| formula | space group | system | functional | remark | result |
|---|---|---|---|---|---|
| Li₃YAs₂ | P-3m1 | on the lattice of Li3AcAs2 | DFT (r2SCAN) | - | average of the 14 shortest interatomic distances from the Y site 3.372 angstrom |
| orthorhombic ScAlN₂ (010) [wurtzite (10-10)] covered by SnSe (010) (Cmcm) | - | - | r²SCAN+rVV10 | - | W_sep 1.22 J/m^2; shortest nearest-neighbor distance across the interface 2.15 angstrom; interface dipole Δ 1.66 eV |
| orthorhombic CaBr₂ | - | at 300 K | r²SCAN+rVV10 | - | cubic anharmonicity of the forces at classical thermal amplitudes as a percentage of the harmonic term 26; four-phonon share of heat-carrying phonon scattering in per cent 23; wave-like tunneling share of κL in percent 7 |
| RhCu₂Al₃ | P-3m1 | - | hybrid DFT (HSE06) | doubtful: it includes the strain energy of another functional's geometry | heat of formation -0.6 eV per atom |
| junction between AlSb and InₓGa₁₋ₓSb (x = 0.0625), strained to AlSb (001) | - | - | HSE06 with spin–orbit coupling | - | conduction band discontinuity ΔEc (positive if higher in In₀.₀₆₂₅Ga₀.₉₃₇₅Sb) -0.627 eV; valence band discontinuity ΔEv (positive if higher in AlSb) -0.496 eV; calculated energy gap of AlSb 1.543 eV; calculated energy gap of In₀.₀₆₂₅Ga₀.₉₃₇₅Sb 0.420 eV |
| Au₂(SeO₃)₂(SeO₄) | Cmc2₁ | - | DFT (r2SCAN) | - | na 2.056; nb 2.331; refractive index for light polarized along the c axis 1.843 |
| CuZnF6 | R-3 | - | DFT (r2SCAN) | - | abs(CQ) for Zn 2.17 MHz; highest nuclear quadrupole resonance frequency of zinc 0.650 MHz; principal component of the electric field gradient at the fluorine site 23.0 ×10²¹ V/m²; EFG asymmetry parameter η at the F site 0.20 |
| RbSn₄O₈ | I4/m | - | DFT (r2SCAN) | - | γ (most stable face and termination) 0.10 J/m^2 |
| Ba₄Au₂O | P2₁/m | - | DFT (r2SCAN) | - | Fermi-level DOS including spin-orbit effects 0.47 per eV per atom |
| Tl2HgSiSe4 | I-42m | - | DFT (r2SCAN) | - | volume 28 Å³/atom |
| ScMg₅Ag₆ | Immm | - | DFT (r2SCAN) | - | stiffness coefficient c44 45.8 GPa; stiffness coefficient c55 14.3 GPa; stiffness coefficient c66 50.8 GPa |
| shandite Co₃InSnS₂ | - | - | r²SCAN with spin–orbit coupling | The undoped crystal's own electrons and holes change the coefficient by 10 μV/K or more up to 10¹⁹ per cm³ at 300 K, up to 10²⁰ at 600 K and up to 10²¹ at 900 K, and the second set's often at heavier doping and lower temperature too. Those values hang on the gap, and on giving electrons and holes the same relaxation time. r2SCAN usually makes a gap too narrow. HSE06 gives these bands a gap of 0.62 eV | intrinsic conductivity normalised by the relaxation time τ at 300 K 0.080 ×10¹⁸ per Ω m s; intrinsic conductivity normalised by the relaxation time τ at 600 K 2.2 ×10¹⁸ per Ω m s; intrinsic conductivity normalised by the relaxation time τ at 900 K 7.2 ×10¹⁸ per Ω m s |
| K₂U₃TaO₁₂ | C2/m | - | r²SCAN+U | - | b-axis electron effective mass 13 m₀ |
| CaIr₂Al₄ | Pnma | - | DFT (r2SCAN) | - | principal component of the electric field gradient at the calcium site 2.24 ×10²¹ V/m²; EFG asymmetry parameter η at the Ca site 0.10; abs(CQ) for Ca 2.21 MHz; highest nuclear quadrupole resonance frequency of calcium 0.472 MHz |
| Zr₃Fe₈Ga | P3m1 | - | DFT (r2SCAN) | - | shear modulus 69.5 GPa; tensile modulus 178 GPa; lateral contraction ratio ν 0.28; density 7.60 g/cm^3; bulk modulus (K) 137 GPa; universal elastic anisotropy index 0.22 |
| Hf4S7Se | Cm | sheet, 2 layers | r²SCAN+D3(BJ) | - | energy of cleavage 0.4 J/m^2 |
| ordered CoPTe₀.₆₂₅Se₀.₃₇₅ | P1 | -2% biaxial strain in the (001) plane | PET-OMAD-S (machine-learned potential) | - | volume 15 Å³/atom |
| La₂FeSbO₇ | Imma | - | r²SCAN+U | - | net spin moment 0.0 μB/atom |
| InAsO₃ | R3m | hole-type charge carriers | r²SCAN with spin–orbit coupling | - | (S²σ/τ)_max at T = 300 K 19 ×10¹⁰ W/(m K² s); (S²σ/τ)_max at T = 600 K 35 ×10¹⁰ W/(m K² s); (S²σ/τ)_max at T = 900 K 39 ×10¹⁰ W/(m K² s) |
| NbSbSe₄ | P4₁22 | - | r²SCAN+rVV10 | - | density 5.56 g/cm^3; E_compound − E_competing phases 51 meV/atom; cohesive energy 3.98 eV per atom; Fermi-level density of states 0.14 per eV per atom |
| Hf₂Co₃Zn₂ | C2/m | - | DFT (r2SCAN) | - | principal component of the electric field gradient at the hafnium site 9.85 ×10²¹ V/m²; EFG asymmetry parameter η at the Hf site 0.17; abs(CQ) for Hf 802 MHz; highest nuclear quadrupole resonance frequency of hafnium 171 MHz; principal component of the electric field gradient at the zinc site 1.66 ×10²¹ V/m²; EFG asymmetry parameter η at the Zn site 0.36 |
| Y3Zr3IrTe2 | P-62m | - | DFT (r2SCAN) | - | stiffness coefficient c11 141 GPa; stiffness coefficient c12 59.3 GPa; stiffness coefficient c13 59.5 GPa; stiffness coefficient c33 116 GPa; stiffness coefficient c44 67.0 GPa |
| ThCo | Cmcm | - | PBEsol with spin–orbit coupling | - | ΔSC 0.035 meV; λL 47 nm; superconducting coherence length 2200 nm; γ (with electron-phonon mass enhancement) 4.6 mJ/(K² mol of formula units); total DOS at the Fermi level (both spins) 0.69 per eV per atom; free-carrier plasma frequency 5.0 eV |
| NaBaLaI₆ | P3 | - | r²SCAN+D3(BJ) | doubtful | harmonic average of the effective mass of holes over crystal directions 1.578 m₀ |